Simulation summary

r²SCAN run on Ag3IrSc4 in No. 123 finished: shear modulus = 25.5 GPa, Young's modulus = 70.8 GPa, Poisson ratio = 0.39, density = 7.59 g/cm³, hydrostatic bulk modulus = 103 GPa, universal anisotropy index = 6.1
r²SCAN run on AlPrSi2 in No. 164 finished: shear modulus = 41.3 GPa, Young's modulus = 106 GPa, Poisson ratio = 0.28, density = 4.39 g/cm³, hydrostatic bulk modulus = 80.7 GPa, universal anisotropy index = 0.66